{"formula": "Au2InTi3", "sg": "No. 123", "case": "at 8 GPa", "xc": "r2SCAN-L", "remark": "doubtful", "largest single-site spin moment (m_max) [μ_B]": 0.655}
{"formula": "Mn6SSeTe4", "sg": "P3m1", "xc": "r2SCAN", "largest single-site spin moment (m_max) [μ_B]": 4.521}